First-principles data

* CsZr9Bi6N6 (space group P31m): DFT-r2SCAN ΔE_f -1.19 eV per atom
* chalcopyrite CdSiAs₂, V_Si defect: r2SCAN with HSE06 band edges (remark: further charges may be stable) emission FWHM at room temperature for hole capture in charge state -3 0.19 eV
* cubic RuAl(100) grown on orthorhombic OsP₂(101): r2SCAN+rVV10 (remark: this method failed a lab check: work of separation) ideal work of separation 5.22 J/m2
* BeSeO₄ (space group I-4), temperature: 300: Boltzmann equation in r2SCAN+rVV10 average lattice thermal conductivity at room temperature (r2SCAN+rVV10) 19.7 W m⁻¹ K⁻¹, lattice thermal conductivity along the least conductive direction at room temperature (BTE, r2SCAN) 17.58 W m⁻¹ K⁻¹, κ_L anisotropy (max/min) at room temperature from the r²SCAN phonon BTE 1.18, average frequency-normalised phonon linewidth at room temperature (Boltzmann transport, r2SCAN) 0.96 %, off-diagonal fraction κ_OD/κ_L at room temperature (BTE, r2SCAN) 0.53 %
* IrZn₃ (space group P6₃/mmc): DFT-r2SCAN d_NN(Zn–Zn) 2.65 Å, d_NN(Ir–Zn) 2.66 Å
* GdCuO3 (space group Pnma): DFT-r2SCAN magnitude of the Cu quadrupole coupling constant 74.2 MHz, Cu NQR frequency ν_NQR (highest line) 37.1 MHz
* monoclinic ZrO2 (space group P21/c): DFT-r2SCAN mean CLTE (100 K) 2.0 ppm/°C, mean CLTE (200 K) 4.7 ppm/°C, mean CLTE (300 K) 6.1 ppm/°C, mean CLTE (400 K) 6.8 ppm/°C, mean CLTE (500 K) 7.1 ppm/°C, mean CLTE (700 K) 7.5 ppm/°C; vs measured: linear thermal expansion coefficient 8 10⁻⁶/K (monoclinic, approximate)
* RbAlTi₂O₆ (space group C2/c): DFT-r2SCAN effective mass of holes at 10° to the bc-plane normal 3.1 m₀, m_h* along b 5.8 m₀, effective hole mass along a direction tilted 10° from the c axis 7.8 m₀
* Rh₂IrSe₆ (space group C2/m): DFT-r2SCAN Rh 4d orbital occupancy per atom 8.0, Rh 4d-band center vs. E_F (occupied states) -3.06 eV, Ir 5d orbital occupancy per atom 7.7, Ir 5d-band center vs. E_F (occupied states) -3.74 eV, Se 4p orbital occupancy per atom 4.2, Se 4p-band center vs. E_F (occupied states) -4.28 eV
* La₂IrPdZn (space group P4/nmm): DFT-r2SCAN computed E_g^SOC 0.00 eV
* Sr₂AlNbO₆ (space group Fm-3m), N_O defect: DD-RSH-CAM (+/0) thermodynamic transition level above the valence band edge 2.16 eV, (+/0) thermodynamic transition level below the conduction band edge 3.57 eV, (0/-) thermodynamic transition level above the valence band edge 2.34 eV, (0/-) thermodynamic transition level below the conduction band edge 3.39 eV
* Ca₇SBr₁₂ (space group R-3): r2SCAN+rVV10 n-type DOS effective mass 2.0 m₀, N_C (300 K) 7.3e+19 per cm³, energy separation between the two lowest conduction bands 0.28 eV, effective mass of a hole (m*_h) 3.3 m₀, m_dh* 4.3 m₀, effective density of states at the valence band edge at room temperature 2.2e+20 per cm³
* C₄H₁₁NO₂S (space group Pmn2₁): r2SCAN+rVV10 effective mass of electrons along the crystallographic a axis 0.61 m₀, electron mass parallel to the c-axis 1.1 m₀, electron effective mass m_e* along the b direction 2.8 m₀
* chalcopyrite MgSiAs₂ (space group I-42d), at 300 K: DFT-r2SCAN third-order force as a percentage of the second-order force for classical thermal displacements 17, percentage contribution of four-phonon processes to the scattering of heat-carrying phonons 10, wave-like tunneling share of κ_L in percent 1
* HfTiNiSi₃ (space group Amm2): vdW-DF3-opt2 V/N 14.9 Å³/atom
* Na₂AgF₃ (space group Immm): AFQMC cohesive energy 3.597 eV per atom
* Co₃Si (space group Cmcm): DFT-r2SCAN shear modulus 111 GPa, Young's modulus E 286 GPa
* Ba₃CrHf₂O₉ (space group C2/m): r2SCAN+U ΔE_f -3.34 eV per atom
* Y₂Fe₅Si₄ (space group Fmmm): DFT-r2SCAN net magnetic moment μ 0.23 μ_B/atom
* CaNiIO₆ (space group P312): DFT-r2SCAN oxygen electric field gradient (V_zz) 13.9 ×10²¹ V/m², electric field gradient asymmetry η at the oxygen nucleus 0.47, magnitude of the O quadrupole coupling constant 8.62 MHz, O NQR frequency ν_NQR (highest line) 2.49 MHz
* RbAuSe₂ (space group P4/mbm): r2SCAN+rVV10 ratio of bulk to shear moduli (K/G) 1.95, P-wave velocity V_P 2.68 km/s, transverse speed of sound 1.48 km/s, average sound velocity 1.65 km/s, Debye temperature 160 K, theoretical minimum κ_L 0.33 W m⁻¹ K⁻¹
* TbAl₃ (space group R-3m): DFT-r2SCAN lightness (L*) 82, CIELAB a* (+ red, − green) 1, CIE 1976 b* coordinate -1, CIE 1976 a,b chroma 1
* monoclinic AlNbO₄ (space group C2/m): DFT-r2SCAN (remark: without LO-TO splitting) highest Γ-point phonon frequency 934 cm-1
* MgZnNI (space group Pnma), at 300 K: DFT-r2SCAN 50% quantile of the κ_L-weighted phonon frequency distribution 47 cm-1, 90% quantile of the κ_L-weighted phonon frequency distribution 316 cm-1